Task: estimate the revTPSS result for VMo3Ge4Si4 (Imm2).
Answer: conventional cell volume (Z = 2) 334.1 Å³ and volume per atom 13.92 Å³

Task: estimate the optB88-vdW result for Ta (Im-3m).
Answer: unit cell volume 36.29 Å³ and number of atoms in the cell 2

Task: estimate the PET-OMAD-S (machine-learned potential) result for TaSn2 (Fddd).
Answer: volume of the conventional unit cell (Z = 16) 1048 Å³

Q: What does LDA give for Zr2AuCu (P4/mmm)?
A: The unit cell volume is 70.38 Å³ and the number of formula units Z is 1.

Q: What does AM05+U give for CuCoRhF6 (P312)?
A: The unit cell volume is 108.8 Å³ and the number of formula units Z is 1.

Task: estimate the r2SCAN result for V3Co2Pt (P4/mmm).
Answer: volume of the unit cell 73.93 Å³ and number of formula units Z 1

Q: What does PBE give for Y4ScNi2Bi (I4/mcm)?
A: The conventional cell volume (Z = 4) is 787.8 Å³ and the volume per atom is 24.62 Å³.

Task: estimate the BEEF-vdW result for Ca10CuAg (I4/mmm).
Answer: unit cell volume 885.4 Å³ and number of atoms in the cell 24

Task: estimate the r2SCAN result for cadmoselite (cadmium selenide).
Answer: unit-cell volume (Z = 2) 115.9 Å³ and volume per atom 28.98 Å³

Q: What does PBEsol give for ZrAuGa (P-6m2)?
A: The volume of the unit cell (Z = 2) is 108.4 Å³.

Task: estimate the PBEsol+D3(BJ) result for MgZnO2 (P4/mmm).
Answer: cell volume (4 atoms) 37.49 Å³ and volume per atom 9.373 Å³

Q: What does r2SCAN give for Cu3Au-type HfIr3?
A: The unit cell volume (4 atoms) is 61.28 Å³ and the volume per atom is 15.32 Å³.

Task: estimate the r2SCAN result for Ag5Au4Sn (C2/m).
Answer: volume of the unit cell (20 atoms) 360.8 Å³

Task: estimate the r2SCAN+D3(BJ) result for XeF3 (P21/c).
Answer: conventional cell volume 293.1 Å³, number of atoms in the cell 16 and volume per atom 18.32 Å³

Task: estimate the r2SCAN result for KSmMo2O8 (I-4).
Answer: unit cell volume (Z = 2) 337.7 Å³ and volume per atom 14.07 Å³

Task: estimate the r2SCAN result for Ca3Mn2N2F4 (Pmmn).
Answer: cell volume (22 atoms) 298.8 Å³

Q: What does r2SCAN give for Mg3PI3 (Pm)?
A: The cell volume is 242.7 Å³ and the number of formula units Z is 1.

Task: estimate the r2SCAN result for PdPtB (Pmn2_1).
Answer: volume of the conventional unit cell (Z = 2) 77.58 Å³ and volume per atom 12.93 Å³

Q: What does PET-OMAD-S (machine-learned potential) give for zinc-blende ZnS (F-43m)?
A: The unit cell volume (8 atoms) is 153.8 Å³.

Q: What does PET-OMat-S (machine-learned potential) give for In2YAl3N6 (Cm)?
A: The unit cell volume (Z = 2) is 322.9 Å³ and the volume per atom is 13.45 Å³.

Task: estimate the r2SCAN result for Ir4B (R-3m).
Answer: cell volume V (hexagonal axes) 398.8 Å³ and number of formula units Z 6

Task: estimate the PBEsol result for CaPb2F6 (Immm).
Answer: unit cell volume (Z = 2) 284.6 Å³

Task: estimate the HISS result for Zn6Te5Se (Cm).
Answer: unit-cell volume 659.8 Å³ and number of atoms in the cell 24

Q: What does PBEsol give for PbSiGe2 (P-4m2)?
A: The cell volume V is 103.5 Å³ and the number of formula units Z is 1.